Computed values

r2SCAN+U gives the (100) surface of MnGa2O4 (space group Fd-3m) (ending in half a plane of Mn over 2 O) a filled surface states above valence top of 0.15 eV and a tensile surface stress averaged over directions of 1.8 N/m.

r2SCAN gives a (001) slab of lanthanum titanium oxide La2Ti4O11 (space group C2/c) (outermost layer 2 O, subsurface LaTiO) a filled surface states above valence top of 0.23 eV and a tensile surface stress averaged over directions of 2.2 N/m.